Ti₃NiPd₃As₄ in Pm, monoclinic was studied in DFT-r2SCAN, where its convex hull distance ΔE_hull equals 12 meV per atom, its cohesive energy per atom equals 4.60 eV/atom, its density of states at the Fermi energy equals 0.17 per eV per atom, its unrenormalized Sommerfeld coefficient γ_0 equals 4.4 mJ/(mol K²) and its density equals 7.68 g cm⁻³.
Tb₃NiSi₂ in Pnma, orthorhombic was studied in DFT-r2SCAN, where its convex hull distance ΔE_hull equals 0.0 meV per atom, its density of states at the Fermi energy equals 0.39 per eV per atom, its unrenormalized Sommerfeld coefficient γ_0 equals 5.58 mJ/(mol K²), its density equals 7.46 g cm⁻³ and its total mag. moment w/o 4f contribution equals 0.90 μB per formula unit.
MoCr₂ in Cmcm, orthorhombic was studied in DFT-r2SCAN, where its convex hull distance ΔE_hull equals 146 meV per atom, its cohesive energy per atom equals 4.06 eV/atom, its density of states at the Fermi energy equals 0.28 per eV per atom, its unrenormalized Sommerfeld coefficient γ_0 equals 2.01 mJ/(mol K²) and its density equals 8.13 g cm⁻³.
Ca₂NiAs₂ in C2/m, monoclinic was studied in DFT-r2SCAN, where its convex hull distance ΔE_hull equals 50 meV per atom, its cohesive energy per atom equals 3.93 eV/atom, its density of states at the Fermi energy equals 0.43 per eV per atom, its unrenormalized Sommerfeld coefficient γ_0 equals 5.10 mJ/(mol K²) and its density equals 4.45 g cm⁻³.
Within DFT-r2SCAN, Ca₄Ga₃Ge in Pmm2, orthorhombic is found to have a convex hull distance ΔE_hull of 22 meV per atom, a cohesive energy per atom of 3.20 eV/atom, a density of states at the Fermi energy of 0.50 per eV per atom, an unrenormalized Sommerfeld coefficient γ_0 of 9.36 mJ/(mol K²) and a density of 3.55 g cm⁻³.
GdPdGe in Pmmn, orthorhombic was studied in DFT-r2SCAN, where its convex hull distance ΔE_hull equals 0.0 meV per atom, its cohesive energy per atom equals 5.00 eV/atom, its density of states at the Fermi energy equals 0.31 per eV per atom, its unrenormalized Sommerfeld coefficient γ_0 equals 2.22 mJ/(mol K²) and its density equals 9.38 g cm⁻³.
La₂Ni₄In₃ in Cmce, orthorhombic was studied in DFT-r2SCAN, where its convex hull distance ΔE_hull equals 65 meV per atom, its cohesive energy per atom equals 4.12 eV/atom, its density of states at the Fermi energy equals 0.63 per eV per atom, its unrenormalized Sommerfeld coefficient γ_0 equals 13.41 mJ/(mol K²) and its density equals 8.22 g cm⁻³.
Within r²SCAN+U, Sr₆Ca₂Mn₃Fe₅O₂₄ in P2, monoclinic is found to have a convex hull distance ΔE_hull of 30 meV per atom, a density of states at the Fermi energy of 0.11 per eV per atom, an unrenormalized Sommerfeld coefficient γ_0 of 10.0 mJ/(mol K²) and a density of 5.35 g cm⁻³.
Within DFT-r2SCAN, Sc₂Mn₃ in Cmce, orthorhombic is found to have a convex hull distance ΔE_hull of 150 meV per atom, a cohesive energy per atom of 3.52 eV/atom, a density of states at the Fermi energy of 0.95 per eV per atom, an unrenormalized Sommerfeld coefficient γ_0 of 11.15 mJ/(mol K²) and a density of 4.62 g cm⁻³.
Within DFT-r2SCAN, GdCoC in P42/mmc is found to have a convex hull distance ΔE_hull of 0.0 meV per atom, a cohesive energy per atom of 5.74 eV/atom, a density of states at the Fermi energy of 0.49 per eV per atom, an unrenormalized Sommerfeld coefficient γ_0 of 3.48 mJ/(mol K²) and a density of 8.06 g cm⁻³.
YGaAl in Pnma, orthorhombic was studied in DFT-r2SCAN, where its convex hull distance ΔE_hull equals 28 meV per atom, its cohesive energy per atom equals 4.17 eV/atom, its density of states at the Fermi energy equals 0.56 per eV per atom, its unrenormalized Sommerfeld coefficient γ_0 equals 3.93 mJ/(mol K²) and its density equals 5.02 g cm⁻³.
Within DFT-r2SCAN, Y3HfNi8 in R3m is found to have a convex hull distance ΔE_hull of 52 meV per atom, a cohesive energy per atom of 5.02 eV/atom, a density of states at the Fermi energy of 0.57 per eV per atom, an unrenormalized Sommerfeld coefficient γ_0 of 16.2 mJ/(mol K²), a density of 8.65 g cm⁻³ and a formation enthalpy with spin-orbit coupling of -0.363 eV/atom.
CuMn₂GeS₄ in I4̄2m, tetragonal was studied in DFT-r2SCAN, where its convex hull distance ΔE_hull equals 105 meV per atom, its cohesive energy per atom equals 3.91 eV/atom, its density of states at the Fermi energy equals 0.04 per eV per atom, its unrenormalized Sommerfeld coefficient γ_0 equals 0.80 mJ/(mol K²) and its density equals 3.76 g cm⁻³.
Within DFT-r2SCAN, CaAg₆Ga₆ in Immm, orthorhombic is found to have a convex hull distance ΔE_hull of 80 meV per atom, a cohesive energy per atom of 2.89 eV/atom, a density of states at the Fermi energy of 0.30 per eV per atom, an unrenormalized Sommerfeld coefficient γ_0 of 9.1 mJ/(mol K²) and a density of 7.93 g cm⁻³.
Ca₄PdAg₂ in R3̄m, rhombohedral was studied in DFT-r2SCAN, where its convex hull distance ΔE_hull equals 75 meV per atom, its cohesive energy per atom equals 2.93 eV/atom, its density of states at the Fermi energy equals 0.50 per eV per atom, its unrenormalized Sommerfeld coefficient γ_0 equals 8.33 mJ/(mol K²) and its density equals 4.20 g cm⁻³.
Ba₄Pd₄In in P4₂/n, tetragonal was studied in DFT-r2SCAN, where its convex hull distance ΔE_hull equals 89 meV per atom, its cohesive energy per atom equals 3.53 eV/atom, its density of states at the Fermi energy equals 0.60 per eV per atom, its unrenormalized Sommerfeld coefficient γ_0 equals 12.78 mJ/(mol K²) and its density equals 6.46 g cm⁻³.
Fe₃Mo₅N₈ in C2/m, monoclinic was studied in DFT-r2SCAN, where its convex hull distance ΔE_hull equals 27 meV per atom, its cohesive energy per atom equals 5.46 eV/atom, its density of states at the Fermi energy equals 0.20 per eV per atom, its unrenormalized Sommerfeld coefficient γ_0 equals 7.5 mJ/(mol K²) and its density equals 8.04 g cm⁻³.
Ba2Mg7 in R-3m was studied in DFT-r2SCAN, where its convex hull distance ΔE_hull equals 17 meV per atom, its cohesive energy per atom equals 1.85 eV/atom, its density of states at the Fermi energy equals 0.68 per eV per atom, its unrenormalized Sommerfeld coefficient γ_0 equals 14.49 mJ/(mol K²) and its density equals 2.65 g cm⁻³.
Within DFT-r2SCAN, Rh₂InGa in P4/mmm, tetragonal is found to have a convex hull distance ΔE_hull of 69 meV per atom, a cohesive energy per atom of 4.59 eV/atom, a density of states at the Fermi energy of 0.33 per eV per atom, an unrenormalized Sommerfeld coefficient γ_0 of 3.12 mJ/(mol K²) and a density of 10.75 g cm⁻³.
Within DFT-r2SCAN, Hf₂ZrAl₂ in P4/mbm, tetragonal is found to have a convex hull distance ΔE_hull of 67 meV per atom, a cohesive energy per atom of 5.50 eV/atom, a density of states at the Fermi energy of 0.92 per eV per atom, an unrenormalized Sommerfeld coefficient γ_0 of 10.85 mJ/(mol K²), a density of 8.38 g cm⁻³ and a formation enthalpy with spin-orbit coupling of -0.382 eV/atom.
Ta2Nb3Ru2 in C2/m was studied in DFT-r2SCAN, where its convex hull distance ΔE_hull equals 25 meV per atom, its cohesive energy per atom equals 7.11 eV/atom, its density of states at the Fermi energy equals 0.51 per eV per atom, its unrenormalized Sommerfeld coefficient γ_0 equals 8.40 mJ/(mol K²), its density equals 12.02 g cm⁻³ and its formation enthalpy with spin-orbit coupling equals -0.288 eV/atom.
YPt₃Zn₂ in P6₃/mmc, hexagonal was studied in DFT-r2SCAN, where its convex hull distance ΔE_hull equals 15 meV per atom, its cohesive energy per atom equals 4.92 eV/atom, its density of states at the Fermi energy equals 0.39 per eV per atom, its unrenormalized Sommerfeld coefficient γ_0 equals 5.52 mJ/(mol K²), its density equals 13.19 g cm⁻³ and its formation enthalpy with spin-orbit coupling equals -0.869 eV/atom.
Ti3As in I-4 was studied in DFT-r2SCAN, where its convex hull distance ΔE_hull equals 0.0 meV per atom, its cohesive energy per atom equals 4.97 eV/atom, its density of states at the Fermi energy equals 0.60 per eV per atom, its unrenormalized Sommerfeld coefficient γ_0 equals 5.72 mJ/(mol K²) and its density equals 5.55 g cm⁻³.
Within DFT-r2SCAN, Y3Ni2Ir7 in R-3m is found to have a convex hull distance ΔE_hull of 0.0 meV per atom, a cohesive energy per atom of 6.64 eV/atom, a density of states at the Fermi energy of 0.84 per eV per atom, an unrenormalized Sommerfeld coefficient γ_0 of 23.9 mJ/(mol K²), a density of 14.3 g cm⁻³ and a formation enthalpy with spin-orbit coupling of -0.685 eV/atom.
LaNiAs in P6̄m2, hexagonal was studied in DFT-r2SCAN, where its convex hull distance ΔE_hull equals 52 meV per atom, its cohesive energy per atom equals 4.99 eV/atom, its density of states at the Fermi energy equals 0.32 per eV per atom, its unrenormalized Sommerfeld coefficient γ_0 equals 2.28 mJ/(mol K²) and its density equals 7.34 g cm⁻³.
Within DFT-r2SCAN, Hf₃Zr₂Al in Cmmm, orthorhombic is found to have a convex hull distance ΔE_hull of 69 meV per atom, a cohesive energy per atom of 5.81 eV/atom, a density of states at the Fermi energy of 0.94 per eV per atom, an unrenormalized Sommerfeld coefficient γ_0 of 13.32 mJ/(mol K²), a density of 9.65 g cm⁻³ and a formation enthalpy with spin-orbit coupling of -0.137 eV/atom.
K3Tl2S4 in C2/c was studied in r²SCAN+rVV10, where its convex hull distance ΔE_hull equals 68 meV per atom, its cohesive energy per atom equals 3.05 eV/atom, its density of states at the Fermi energy equals 0.48 per eV per atom, its unrenormalized Sommerfeld coefficient γ_0 equals 10.08 mJ/(mol K²), its density equals 3.98 g cm⁻³ and its formation enthalpy with spin-orbit coupling equals -0.842 eV/atom.
MgPtAl₃ in Pnma, orthorhombic was studied in DFT-r2SCAN, where its convex hull distance ΔE_hull equals 73 meV per atom, its cohesive energy per atom equals 4.19 eV/atom, its density of states at the Fermi energy equals 0.25 per eV per atom, its unrenormalized Sommerfeld coefficient γ_0 equals 2.95 mJ/(mol K²), its density equals 5.63 g cm⁻³ and its formation enthalpy with spin-orbit coupling equals -0.549 eV/atom.
Within DFT-r2SCAN, MnRhPtCu in F4̄3m, cubic is found to have a convex hull distance ΔE_hull of 82 meV per atom, a cohesive energy per atom of 4.87 eV/atom, a density of states at the Fermi energy of 0.89 per eV per atom, an unrenormalized Sommerfeld coefficient γ_0 of 8.36 mJ/(mol K²), a density of 12.68 g cm⁻³ and a formation enthalpy with spin-orbit coupling of -0.297 eV/atom.
Hf₂GeSb₃ in P4̄m2, tetragonal was studied in DFT-r2SCAN, where its convex hull distance ΔE_hull equals 4 meV per atom, its cohesive energy per atom equals 4.53 eV/atom, its density of states at the Fermi energy equals 0.32 per eV per atom, its unrenormalized Sommerfeld coefficient γ_0 equals 4.56 mJ/(mol K²), its density equals 9.87 g cm⁻³ and its formation enthalpy with spin-orbit coupling equals -0.492 eV/atom.
Within DFT-r2SCAN, RbNiMnS3 in P21/m is found to have a convex hull distance ΔE_hull of 77 meV per atom, a cohesive energy per atom of 3.82 eV/atom, a density of states at the Fermi energy of 0.21 per eV per atom, an unrenormalized Sommerfeld coefficient γ_0 of 3.00 mJ/(mol K²) and a density of 3.59 g cm⁻³.
Ca5Cu2Cd in I4/mcm was studied in DFT-r2SCAN, where its convex hull distance ΔE_hull equals 0.0 meV per atom, its cohesive energy per atom equals 2.58 eV/atom, its density of states at the Fermi energy equals 0.65 per eV per atom, its unrenormalized Sommerfeld coefficient γ_0 equals 12.24 mJ/(mol K²) and its density equals 3.18 g cm⁻³.